Calculated properties

Within self-consistent phonons (a learned potential corrected by r2SCAN, on DFT's structure as the potential relaxed it when warm), CaPaF6 (Fm-3m) is found to have a temperature from which it is stable by SCPH in a potential corrected to r2SCAN of 0.0 K, an anharmonicity σ, without zero-point motion, at 300 K by SCPH in a potential corrected to r2SCAN of 0.30, a static frequency of the softest mode that doubles the cell at 300 K by SCPH in a potential corrected to r2SCAN of 30 cm⁻¹, a static frequency of the lowest optical mode at Γ at 300 K by SCPH in a potential corrected to r2SCAN of 33 cm⁻¹, a lowest static frequency in the superlattice at 300 K by SCPH in a potential corrected to r2SCAN of 22 cm⁻¹ and a vibrational entropy at 300 K by SCPH in a potential corrected to r2SCAN of 253.6 J/(mol K).
Within self-consistent phonons (a learned potential corrected by r2SCAN, on DFT's structure as the potential relaxed it when warm), BiCa2F (P21/c) is found to have a temperature from which it is stable by SCPH in a potential corrected to r2SCAN of 0.0 K, an anharmonicity σ, without zero-point motion, at 300 K by SCPH in a potential corrected to r2SCAN of 0.26, a static frequency of the softest mode that doubles the cell at 300 K by SCPH in a potential corrected to r2SCAN of 27 cm⁻¹, a static frequency of the lowest optical mode at Γ at 300 K by SCPH in a potential corrected to r2SCAN of 39 cm⁻¹, a lowest static frequency in the superlattice at 300 K by SCPH in a potential corrected to r2SCAN of 27 cm⁻¹ and a vibrational entropy at 300 K by SCPH in a potential corrected to r2SCAN of 143.6 J/(mol K).